At the r2SCAN+SOC level, RhSbTe (space group Pca21, No. 29) shows a hole-band spin splitting of 39 meV and a spin splitting Δ_CB of 0.00 meV.
At the MS2 level, LBO (LiB3O5) (space group Pna21) shows a calculated minimum direct band gap of 6.91 eV. Experimentally, LiB3O5 (Pna21) has a band gap of 7.75 eV (298 K, direct).